## Cs5Nb2S4Cl9 (Immm), S-site vacancy
r²SCAN+rVV10 with HSE06 band edges results
number of unpaired electrons in the 0 charge state: 0.00
number of unpaired electrons in the -1 charge state: 1

## defect chalcopyrite zinc thiogallate, antisite S on the Ga sublattice, 2c site (0, 0.5, 0.25)
r²SCAN with HSE06 band edges results
remark: further charges may be stable
number of unpaired electrons in the -3 charge state: 0.00

## AgCuAl2Se4 (I-42m), Se vacancy
r²SCAN with HSE06 band edges results
number of unpaired electrons in the +2 charge state: 0.00
number of unpaired electrons in the 0 charge state: 0.00
number of unpaired electrons in the -1 charge state: 1

## Ag2VO2(AsO4) (P-1), native As interstitial
r²SCAN with HSE06 band edges results
remark: further charges may be stable
number of unpaired electrons in the +3 charge state: 0.00
number of unpaired electrons in the +1 charge state: 2
number of unpaired electrons in the -1 charge state: 0.00

## sulvanite-type copper vanadium telluride, Si dopant on a vanadium site
r²SCAN+rVV10 with HSE06 band edges results
number of unpaired electrons in the 0 charge state: 1
number of unpaired electrons in the -1 charge state: 0.00

## chalcopyrite silver aluminum diselenide, antisite Al on the Se sublattice
r²SCAN with HSE06 band edges results
number of unpaired electrons in the +3 charge state: 0.00
number of unpaired electrons in the +1 charge state: 0.00
number of unpaired electrons in the 0 charge state: 1
number of unpaired electrons in the -1 charge state: 0.00

## In2GaF5 (C2/c), Mg dopant on a Ga site
r²SCAN+rVV10 with HSE06 band edges results
remark: further charges may be stable
number of unpaired electrons in the 0 charge state: 1
number of unpaired electrons in the -1 charge state: 0.00

## monoclinic HfO2 (P21/c), Au on Hf's site
r²SCAN with HSE06 band edges results
number of unpaired electrons in the +1 charge state: 0.00
number of unpaired electrons in the -1 charge state: 0.00
number of unpaired electrons in the -2 charge state: 1
number of unpaired electrons in the -3 charge state: 0.00

## In2AlN3 (Cmc21), C dopant on a N site, 8b site (0.15, 0.18, 0.6)
r²SCAN with HSE06 band edges results
number of unpaired electrons in the +1 charge state: 2
number of unpaired electrons in the 0 charge state: 1
number of unpaired electrons in the -1 charge state: 0.00

## Sr4Ta2O9 (P63/m), vanadium dopant on a Ta site
r²SCAN with HSE06 band edges results
remark: further charges may be stable
number of unpaired electrons in the +2 charge state: 0.00
number of unpaired electrons in the +1 charge state: 1
number of unpaired electrons in the 0 charge state: 0.00
number of unpaired electrons in the -1 charge state: 1
number of unpaired electrons in the -2 charge state: 2
number of unpaired electrons in the -4 charge state: 2

## monoclinic barium disilicate, Ba-site vacancy, 8f lattice site located at 0.16, 0.45, 0.44
r²SCAN with HSE06 band edges results
remark: further charges may be stable
number of unpaired electrons in the -1 charge state: 1
number of unpaired electrons in the -2 charge state: 0.00

## Cu2TiTe3 (C2/m), Co dopant on a Cu site, lattice site 4i, frac. coords [0.05, 0, 0.15]
r²SCAN with HSE06 band edges results
number of unpaired electrons in the 0 charge state: 2